crystal & space group & system & method & remark & result \\
\hline
hexagonal IrPtZn4Si2 & P-6m2, no. 187 & - & r2SCAN meta-GGA & - & bulk modulus B 158 GPa \\
GaAs (110) grown on TmN (100) & - & - & r2SCAN+rVV10 & - & work per unit area to separate the interface into two free surfaces 0.621 J/m²; shortest nearest-neighbor distance across the interface 2.00 Å; interface dipole 1.38 eV \\
Sc2Co3Pt & P63/mmc & - & r2SCAN with spin–orbit coupling & - & magnetocrystalline anisotropy constant 2.34 MJ/m³; magneto-crystalline anisotropy energy E_MCA 0.43 meV per magnetic atom; anisotropy field 13 T; hardness parameter κ 3.72; theoretical maximum energy product 42 kJ/m³; total spin magnetisation (μ₀M_spin) 0.46 T \\
In0.8125Al0.1875P/In0.75Al0.125Ga0.125As0.875P0.125 heterojunction, pseudomorphic on InP(001) & - & - & HSE06 with spin–orbit coupling & - & band offset CBM(In0.75Al0.125Ga0.125As0.875P0.125) − CBM(In0.8125Al0.1875P) -0.467 eV; band offset VBM(In0.8125Al0.1875P) − VBM(In0.75Al0.125Ga0.125As0.875P0.125) -0.435 eV; computed Eg(In0.8125Al0.1875P) 1.676 eV; computed Eg(In0.75Al0.125Ga0.125As0.875P0.125) 0.774 eV \\
trigonal Cr2Au2C & P-3m1, no. 164 & double counting: fixed, bands: r2scan, kelvin: 600 & r2SCAN+DMFT at 600 K with a fixed double counting & - & magnetic-ion contribution to the states at the poorer edge of the DMFT gap (0 if there is no gap or a wide band sets it) 0.00 % \\
tetragonal LiPb2OsO6 & I4/m, no. 87 & - & r2SCAN meta-GGA & - & ⟨q_Bader⟩(Li) 0.91 e; ⟨q_Bader⟩(Pb) 1.51 e; ⟨q_Bader⟩(Os) 2.66 e; ⟨q_Bader⟩(O) -1.10 e \\
monoclinic ordered TiS0.5Se1.5 & P2_1/m, no. 11 & - & r2SCAN+rVV10 & doubtful: it includes the strain energy of another functional's geometry & energy relative to the Pmm2 ordering -4.953 meV per atom \\
Ruddlesden–Popper Sr3Ti2O7 & I4/mmm, no. 139 & conduction electrons & r2SCAN with spin–orbit coupling & - & thermopower at 300 K for a doping level of 1e+18 cm⁻³ -524 μV K⁻¹; thermopower at 300 K for a doping level of 1e+19 cm⁻³ -326 μV K⁻¹; thermopower at 300 K for a doping level of 1e+20 cm⁻³ -146 μV K⁻¹; thermopower at 300 K for a doping level of 1e+21 cm⁻³ -27 μV K⁻¹ \\
ZnTe (110) grown on YCrO3 (100) & - & - & r2SCAN+rVV10 & - & work per unit area to separate the interface into two free surfaces 0.521 J/m²; shortest nearest-neighbor distance across the interface 1.97 Å; interface dipole 0.485 eV \\
tetragonal MgAl2Se4 & I-4, no. 82 & p-type conduction & HSE06 with spin–orbit coupling & - & thermopower at 600 K for a doping level of 1e+18 cm⁻³ 749 μV K⁻¹; thermopower at 600 K for a doping level of 1e+19 cm⁻³ 551 μV K⁻¹; thermopower at 600 K for a doping level of 1e+20 cm⁻³ 355 μV K⁻¹; thermopower at 600 K for a doping level of 1e+21 cm⁻³ 173 μV K⁻¹ \\
monoclinic PtSeO4 & C2/c, no. 15 & - & r2SCAN meta-GGA & - & shear modulus 10 GPa; E 26 GPa \\
hexagonal Sc6RuGa2 & P-62m, no. 189 & - & r2SCAN meta-GGA & - & n(Ga 4p) per atom summed over filled states 2.8; Ga 4p-band center vs. EF (occupied states) -1.79 eV \\
orthorhombic ZnSiN2 & Pna21 & Li on Zn's site & DD-RSH-CAM & further charges may be stable & E_ZPL (electron capture, initial charge 0) 4.30 eV; Franck-Condon shift dFC for capture of an electron by a center of charge 0 0.99 eV; mean phonon energy ħω for electron capture at q = 0 77 meV; lower limit of the Huang-Rhys parameter for electron capture at q = 0 12.9; classical barrier for nonradiative electron capture in the 0 charge state 2.76 eV; PL peak position for radiative electron capture by the 0 charge state 3.31 eV \\
trigonal InAlBP3 (11-20) surface & P3m1, no. 156 & 9.3 Å thick layer & DFT (PBEsol) & - & E_vac − E_CBM 4.5 eV \\
ScHf2Ir4Zn & R-3m & - & r2SCAN meta-GGA & - & n(Zn 3d) per atom summed over filled states 10; Zn 3d-band center vs. EF (occupied states) -7.64 eV \\
SrMg2Ti2O7 & Imm2 & - & HSE06 hybrid DFT & - & computed smallest valence-to-conduction band separation at the same k-point 4.57 eV; bandgap calculated with spin–orbit coupling (SOC) 3.77 eV \\
hexagonal Ti5AgSn3 & P6_3/mcm, no. 193 & - & r2SCAN meta-GGA & - & bulk modulus B 117 GPa \\
BaSrGe & F-43m & - & DFT-LDA & - & polycrystalline shear modulus in the Voigt-Reuss-Hill approximation 11.03 GPa; Hill-averaged Young's modulus 29.02 GPa; elastic stiffness coefficient c11 51.25 GPa; elastic stiffness coefficient c12 13.65 GPa; elastic stiffness coefficient c44 7.60 GPa; isotropic Poisson ratio (VRH) 0.315 \\
orthorhombic Ag3TiF8 & C222, no. 21 & - & r2SCAN meta-GGA & has imaginary modes; without LO-TO splitting & maximum zone-center phonon frequency (no LO-TO splitting) 598 1/cm \\
tetragonal Ni2PtCu & I-4m2, no. 119 & - & r2SCAN meta-GGA & - & computed band gap 0.0 eV \\
NH4V(NH3)O(PO4) & P21 & - & r2SCAN+U+rVV10 & - & formation energy from the elements -1.4 eV per atom \\
Tl (0001)/lithium metasilicate-type Li2SiO3 (100) & - & - & r2SCAN+rVV10 & - & interfacial distance 2.88 Å \\
rhombohedral ScTi2Co9 & R-3m, no. 166 & - & r2SCAN meta-GGA & - & average atomic basin volume of scandium from Bader analysis 10.6 Å³; average atomic basin volume of titanium from Bader analysis 10.5 Å³; average atomic basin volume of cobalt from Bader analysis 13.3 Å³ \\
tetragonal SrSnN & P4/nmm, no. 129 & - & HSE06 hybrid DFT & - & bandgap calculated with spin–orbit coupling (SOC) 0.00 eV \\